DFT results

BaSeHF (space group No. 38) by r2SCAN meta-GGA -> distance to the next valence band 0.37 eV
Ta-Nb-Ru-Cu compound Ta2NbRu2Cu (space group No. 99) by GGA-PBEsol -> lowest optical phonon at the zone centre (negative if imaginary) 76.93 cm⁻¹
ordered Ta0.75Nb0.25S2 (space group No. 166) by r²SCAN+rVV10 -> nearest neighbours (Ta–S) 2.46 Å, nearest neighbours (Nb–S) 2.48 Å
Sb2AsS2 (space group No. 12), S 2p3/2 core level by HSE06 hybrid DFT -> binding energy from the valence band top 161.07 eV
Pd2Ni2Ti2HfAs4 (space group No. 6), p-type conduction by HSE06+SOC -> highest power factor over relaxation time (300 K) 5.8 ×10¹⁰ W/(m K² s), highest power factor over relaxation time (600 K) 8.8 ×10¹⁰ W/(m K² s), highest power factor over relaxation time (900 K) 7.5 ×10¹⁰ W/(m K² s)
Ca-V-Ir compound CaV2Ir2 (space group No. 139), Ir-193 Mossbauer data by r2SCAN meta-GGA -> isomer shift against Ir metal (Ir) 2.94 mm/s
Ti4ZnC2Bi (space group No. 187) by r2SCAN meta-GGA -> colour CIELAB (L*) 76, colour CIELAB (a*) 2, colour CIELAB (b*) 6, colour CIELAB (C*) 7
zinc beryllium sulfide (Zn3BeS4) (space group No. 160) by r2SCAN meta-GGA -> largest Pockels coefficient 1.47 pm/V, largest n3r 18.2 pm/V, largest n3r over the permittivity along the field 2.26 pm/V
zinc copper oxide (Zn3CuO) (space group No. 221) by BEEF-vdW -> computed band gap 0.00 eV
ferroelectric orthorhombic ZrO2, Ru at an interstitial site (Ru_i) by r²SCAN with HSE06 band edges (remark: further charges may be stable) -> zero phonon line (hole capture at charge 0) 3.36 eV, relaxation energy (hole capture at charge 0) 0.94 eV, mean phonon energy (hole capture at charge 0) 60 meV, lower bound on the Huang Rhys factor (hole capture at charge 0) 15.7, emission peak if radiative (hole capture at charge 0) 2.42 eV
yttrium palladium silicide (YPd2Si2) (space group No. 139), (001) surface, terminated by a half-occupied layer of Si over Y by r2SCAN meta-GGA -> work function 4.25 eV
magnesium niobium oxide (Mg3Nb6O11) (space group No. 164) by GW (G0W0 from r²SCAN) -> computed band gap 1.21 eV
vanadium sulfide (V5S8) (space group No. 2) by r2SCAN meta-GGA -> volume 17.4 Å³/atom
Sn(100) on top of bixbyite-type Sc2O3(110) by r²SCAN+rVV10 with HSE06 band edges -> electron barrier 2.00 eV
indium tin oxide (In4Sn3O12) (space group No. 1) by r2SCAN meta-GGA -> electron density of states mass 0.20 m_e, effective density of conduction states at 300 K 2.2e+18 per cm³, distance to the next conduction band 2.11 eV, hole mass 20 m_e, hole density of states mass 15 m_e, effective density of valence states at 300 K 1.5e+21 per cm³
iron titanium silicide (Fe4TiSi3) (space group No. 123) by HSE06 hybrid DFT -> volume 10.5 Å³/atom